cubic Pt<sub>4</sub>Mg<sub>3</sub>In<sub>5</sub> [P-43m, cubic] by MS-PBEl -> unit cell volume (Z = 1) 255.7 Å³, volume per atom 21.30 Å³
rhombohedral ZnLa<sub>2</sub>MnO<sub>6</sub> [R-3, rhombohedral] by GGA-PBEsol -> unit cell volume (hexagonal axes) 348.0 Å³, number of atoms in the cell 30, volume per atom 11.60 Å³
rhombohedral Bi<sub>2</sub>SCl [R-3m, rhombohedral] by r2SCAN+rVV10 -> volume of the conventional unit cell (hexagonal axes, Z = 6) 732.2 Å³, volume per atom 30.51 Å³
tetragonal BaLaCoS<sub>4</sub> [I4mm, tetragonal] by HSE -> unit cell volume (Z = 2) 317.8 Å³, volume per atom 22.70 Å³
trigonal PbPtSe [P3<sub>1</sub>21, trigonal] by GGA-PBEsol -> cell volume V (Z = 3) 204.9 Å³
MgCd5Se6 [C222] by r²SCAN -> unit cell volume (Z = 2) 681.5 Å³
triclinic C<sub>12</sub>H<sub>12</sub>Cl<sub>3</sub>NO<sub>2</sub> [P-1, triclinic] by r2SCAN+rVV10 -> conventional cell volume 617.4 Å³, number of atoms in the cell 60, volume per atom 10.29 Å³
orthorhombic zinc tin arsenide [Pmm2, orthorhombic] by GGA-PBEsol -> volume of the conventional unit cell 100.3 Å³, number of atoms in the cell 4